Calculated properties

Y₄ScNi₂Bi in I4/mcm, no. 140 by DFT (r2SCAN) => unit cell volume 780.8 Å³, number of formula units Z 4, volume per atom 24.40 Å³
Sr₃CuAsTe₂ in P6₃/mmc, no. 194 by r²SCAN+rVV10 => unit-cell volume 419.2 Å³, number of formula units Z 2, volume per atom 29.94 Å³
SnMo₃SiN₅ in P3̄, no. 147 by r²SCAN+rVV10 => unit cell volume 938.4 Å³, number of formula units Z 8, volume per atom 11.73 Å³
Ta₇Ir in I4/mmm, no. 139 by DFT (PBEsol) => cell volume V (16 atoms) 272.3 Å³
La₂YAlO₆ in Pm, no. 6 by DFT (PBE) => volume of the conventional unit cell (Z = 1) 172.3 Å³
Fe₃TlTe₃ in P6₃/m, no. 176 by PET-OMat-S (machine-learned potential) => cell volume (Z = 2) 339.0 Å³
NbCu₅ in F4̄3m, no. 216 by DFT (PBEsol) => cell volume V 299.3 Å³, number of formula units Z 4
zinc-blende GaP in F-43m by DFT (r2SCAN) => unit cell volume (8 atoms) 164.4 Å³
Cs₂SrS₂O₈ in R3̄m, no. 166 by DFT (r2SCAN) => unit cell volume (hexagonal axes, 39 atoms) 647.4 Å³
chalcopyrite LiInSe2 in I-42d by r²SCAN+D4 => conventional cell volume (Z = 4) 415.4 Å³, volume per atom 25.96 Å³
MnFe in Cmmm, no. 65 by MEAM (force field) => unit cell volume 145.4 Å³, number of atoms in the cell 12
orthorhombic GeS in Pnma by rev-vdW-DF2 => unit cell volume 167.3 Å³, number of formula units Z 4
Pb₂InNbO₆ in Fm3̄m, no. 225 by DFT (r2SCAN) => conventional cell volume (40 atoms) 553.4 Å³
KAg₂I₃ in Cmcm, no. 63 by DFT (PBEsol) => conventional cell volume (Z = 4) 865.2 Å³
W₂AuPd₃ in Pmm2, no. 25 by EAM (force field) => volume of the unit cell 98.70 Å³, number of formula units Z 1, volume per atom 16.45 Å³
AgRhPdZn in F-43m by PET-MAD-S 1.6 (machine-learned potential) => cell volume V (Z = 4) 236.0 Å³
wurtzite-derived MgGeN₂ by PET-OMat-S (machine-learned potential) => unit-cell volume 193.4 Å³, number of atoms in the cell 16
TiMoN in Imma, no. 74 by r²SCAN+SOC => unit-cell volume (12 atoms) 143.8 Å³
C₂₂H₂₄N₄NiO₈ in P1̄, no. 2 by r²SCAN+rVV10 => cell volume (59 atoms) 539.9 Å³
Rb₂CrCl₄ in P2₁/c, no. 14 by r²SCAN+rVV10 => unit cell volume (14 atoms) 414.7 Å³, volume per atom 29.62 Å³
TiV₂Mo in Fm3̄m, no. 225 by r²SCAN+rVV10 => unit cell volume 232.9 Å³, number of atoms in the cell 16
Zr2TiAl2Si4 in Cmcm by DFT (PBE) => volume of the conventional unit cell (Z = 4) 595.8 Å³
Sc₂Hf₃B₂C₄ in R3̄m, no. 166 by DFT (r2SCAN) => unit cell volume (hexagonal axes) 393.7 Å³, number of atoms in the cell 33, volume per atom 11.93 Å³
MgPb2Sn2Se5 in Imm2 by MACE-MPA-0 (machine-learned potential) => unit cell volume 550.0 Å³, number of atoms in the cell 20
MgNi₂Te₃ in P6₃22, no. 182 by DFT (r2SCAN) => unit cell volume 251.2 Å³, number of atoms in the cell 12, volume per atom 20.93 Å³
Cs₃InCr₂Cl₉ in P3̄m1, no. 164 by r²SCAN+U+rVV10 => unit-cell volume 403.5 Å³, number of atoms in the cell 15
CaGeP₂ in I4̄2d, no. 122 by DFT (PBEsol) => conventional cell volume (Z = 4) 356.4 Å³
ordered Cd₀.₂Zn₀.₈O in R3m, no. 160 by DFT (PBE) => volume of the conventional unit cell (hexagonal axes) 398.0 Å³, number of atoms in the cell 30
IrSn2 in Fm-3m by DFT (r2SCAN) => unit cell volume (Z = 4) 258.3 Å³
RbCaAs in P4/nmm, no. 129 by PBEsol+D3 => volume of the unit cell 201.3 Å³, number of formula units Z 2
Sc₃RhGaAl₂SnGe in Pm, no. 6 by PET-MAD-S 1.6 (machine-learned potential) => volume of the conventional unit cell (Z = 1) 165.1 Å³
CsCoO2 in Cmce by r²SCAN+rVV10 => unit cell volume 588.8 Å³, number of atoms in the cell 32